Simulation summary

hcp zinc; AM05; C$_{66}$: 77.5 GPa; vs experiment: C66 67 GPa (single crystal, 298 K)